{"formula": "Zn3In2O6", "sg": "P21/m", "experimental value": "Zn3In2O6 (lamellar, wurtzite-type ZnO slabs interspersed with InO3 lamella, R-3m): band gap = 2.6 eV", "xc": "HSE06", "calculated band gap [eV]": 2.41}
{"formula": "Ni5Cu4Sn2Sb", "sg": "P3m1", "xc": "GGA-PBEsol", "calculated band gap [eV]": 0.00}